Task: estimate the r2SCAN with hybrid band edges result for a Be₀.₆Ta₀.₄O₁.₆ gate dielectric on GaN (remark: a learned potential made the glass).
Answer: valence band offset (VBO, hole barrier) 1.259 eV